Computed values

When CO3Rb2 (P21/c) is measured, the formation enthalpy is -1128 kJ/mol (298 K). According to PBE, CO3Rb2 [C2/c] has a heat of formation of -1.74 eV per atom.
According to r2SCAN, BLa2P3Ru4 [P4mm] has a heat of formation of -1.02 eV per atom.